DFT results

formula  space group  case  theory  result
CaAu<sub>2</sub>Al  Pnma  Zn<sub>Al</sub>, 1 in 8  r²SCAN+SOC  DOS within ~0.4 eV of E<sub>F</sub> 0.327 states/eV per atom
Sc4ZrTiIn6  I4/mmm  -  HSE06  DOS within ~0.4 eV of E<sub>F</sub> 0.419 states/eV per atom; spin polarization near the Fermi level 17.22 %; maximum local spin moment 1.256 μB
Hf<sub>3</sub>Ta<sub>2</sub>S<sub>3</sub>Se<sub>7</sub>  P3m1  Sb<sub>Se</sub> (site 4 of 7), 1 in 21  HSE06+D3(BJ)  DOS within ~0.4 eV of E<sub>F</sub> 0.295 states/eV per atom
FePt<sub>4</sub>PdAs  P4/mmm  -  N12  DOS within ~0.4 eV of E<sub>F</sub> 0.623 states/eV per atom; maximum local spin moment 3.195 μB
MnRh<sub>5</sub>Ga<sub>6</sub>  Immm  on the lattice of MnCo5Ga6  HSE06  DOS within ~0.4 eV of E<sub>F</sub> 0.159 states/eV per atom
Cu<sub>2</sub>C<sub>3</sub>S<sub>3</sub>  P-1  -  OFR2  DOS within ~0.4 eV of E<sub>F</sub> 0.224 states/eV per atom
HfZr<sub>2</sub>Ti<sub>4</sub>N<sub>7</sub>  R3m  -  vdW-DF-cx  DOS within ~0.4 eV of E<sub>F</sub> 0.383 states/eV per atom
C<sub>18</sub>H<sub>12</sub>CuS<sub>12</sub>  P-1  -  rVV10  DOS within ~0.4 eV of E<sub>F</sub> 0.141 states/eV per atom